Simulation summary

MoTa₂NbC₄ [P4/mmm, tetragonal] by GGA-PBEsol => minimum optical phonon frequency ω_min at the Γ point (imaginary modes negative) 109.6 1/cm
Ga₃SbAs₂ [I4̄m2, tetragonal] by r²SCAN => minimum optical phonon frequency ω_min at the Γ point (imaginary modes negative) 62.78 1/cm, κ_l,avg (300 K) 23.69 W m-1 K-1, κ_L perpendicular to c at 300 K 25.97 W m-1 K-1, isotopically pure lattice thermal conductivity κ_pure at 300 K, averaged over x, y and z 24.18 W m-1 K-1